TiTa3 [C2/m]
functional: linear response in r²SCAN
r2SCAN electron-phonon coupling strength: 1.19